Q: What does DFT-HSE06 give for Tl2WOF5 in I4mm, tetragonal?
A: The magnitude of the largest W magnetic moment within atomic spheres is 0.36 μB.

Task: estimate the DFT-HSE06 result for barium telluride in P-3m1, trigonal.
Answer: calculated direct band gap 2.50 eV and calculated band gap including spin-orbit coupling 1.98 eV

Q: What does PET-MAD-S 1.6+D3(BJ) (machine-learned potential) give for HfSn2S5Se in Cm, monoclinic (remark: without LO-TO splitting)?
A: The highest Γ-point phonon frequency is 340 1/cm.

Task: estimate the DFT-HSE06 result for MnGe2O6 in Pnnm, orthorhombic.
Answer: calculated direct band gap 2.98 eV, calculated band gap including spin-orbit coupling 2.97 eV, crystal density 5.92 g/cm^3 and energy relative to competing phases 0 meV atom⁻¹

Q: What does DFT-HSE06 give for a substitutional Hg impurity at the Zn site in KZnP in P-6m2, hexagonal (4.17% Hg-doped)?
A: The calculated maximum bandgap in the neighbourhood of the Fermi energy is 1.450 eV and the calculated energy separation between the highest filled and lowest empty states is 1.450 eV.

Task: estimate the DFT-r2SCAN result for YPt4Ge12 in Im-3, cubic.
Answer: mean Y Bader volume 17.5 Å³, mean Pt Bader volume 22.2 Å³ and mean Ge Bader volume 17.9 Å³

Q: What does DFT-r2SCAN give for Ba2N2F in C2/c, monoclinic?
A: The incompressibility is 43 GPa.

Task: estimate the DFT-r2SCAN result for La4RhZn in F-43m, cubic.
Answer: elastic stiffness constant C11 65.9 GPa, elastic stiffness constant C12 37.4 GPa and elastic stiffness constant C44 17.3 GPa